First-principles data

the Fm3̄m HfC(100)/R3̄ CaPdF₆(112̄0) interface was studied in r2SCAN+rVV10, where its shortest film–substrate distance equals 1.98 Å and its interface dipole equals -2.60 eV.
Pm-3m NiAl(110) on I-42d CdSiAs2(110) was studied in r2SCAN+rVV10, where its shortest film–substrate distance equals 2.27 Å and its interface dipole equals 0.42 eV.